At the r2SCAN+U level, trigonal PuAgKBr6 (P-31c) shows a volume of 36.3 Å³ per atom.

According to HSE06, monoclinic Zn2MgNaF8 (C2/m) has a computed single-spin-channel band gap of 8.29 eV.